Calculated properties

BiU3N4 (space group P4/mmm) by r²SCAN → ω_p 0.89 eV, square root of the mean-square Fermi velocity 1.37 ×10⁵ m/s, product of electrical resistivity ρ and carrier mean free path λ 95.3 ×10⁻¹⁶ Ω m², lowest free-carrier plasma energy 0.47 eV, largest principal plasma frequency 1.03 eV, best-axis ρλ 71.4 ×10⁻¹⁶ Ω m²
Heusler ScNi2Sn (space group Fm-3m, No. 225) by r²SCAN → phonon cutoff energy 32 meV
monoclinic Ge2 S1 Se1 (space group P21/m, No. 11) by r²SCAN+rVV10 → formation enthalpy -0.24 eV per atom
tetragonal As2 La1 Rh5 Sr1 (space group P4/mmm, No. 123) by r²SCAN → stiffness matrix element C11 175 GPa, stiffness matrix element C12 46.4 GPa, stiffness matrix element C13 71.5 GPa, stiffness matrix element C33 135 GPa, stiffness matrix element C44 61.3 GPa, stiffness matrix element C66 54.2 GPa
rhombohedral In3 V1 Zr2 (space group R-3m, No. 166), keeping the Zr2VAl3 lattice by HSE → lowest zone-centre optic mode frequency (negative when imaginary) 49.68 1/cm
cubic Ba2 O6 Rh1 Sc1 (space group Fm-3m, No. 225) by HSE → computed direct gap E_g^dir 1.13 eV
HfAu5Zn4 (space group P4/mmm), Ga substituting for Zn (site 1 of 2), 1 in 16 by r²SCAN → lattice parameter a 3.143 angstrom, cell parameter along the c axis 16.57 angstrom, average of the 8 shortest interatomic distances from the doping site 2.753 angstrom, ΔV_atom/V_atom 0.340 %
NaAg5Br8 (space group I-4) by r²SCAN+rVV10 → ε″ (interband, 3 eV) 0.35, ε″ (interband, 5 eV) 3.2
tetragonal Ba2 Cl1 O3 Sc1 (space group P4/nmm, No. 129) by HSE → computed energy band gap 4.95 eV
hexagonal H1 Se1 Y1 (space group P-6m2, No. 187) by r²SCAN (remark: signs depend on the cell's orientation) → piezoelectric modulus d22 2.3 pC/N
tetragonal Al3 Bi4 Ga1 (space group P-4m2, No. 115), keeping the GaAl3Sb4 lattice by GW (G0W0@HSE06) → computed minimum direct band gap 0.634 eV
alpha-quartz SiO2, vacancy–carbon defect pair (V_O–C_O) by HSE (remark: C_O–v_O(-1) has rearranged away from the named sites) → spin magnetic moment in the -1 charge state 1 μ_B